Calculated properties

DFT-r2SCAN run on hexagonal Mg1 Ni6 Sn1 (space group P-6m2, #187) finished: mean Bader charge on magnesium atoms = 1.59 e, mean Bader charge on nickel atoms = -0.35 e, mean Bader charge on tin atoms = 0.51 e
DFT-r2SCAN run on cubic Ca3 N1 Te1 (space group Pm-3m, #221) finished: mean Bader charge on calcium atoms = 1.33 e, mean Bader charge on nitrogen atoms = -2.06 e, mean Bader charge on tellurium atoms = -1.93 e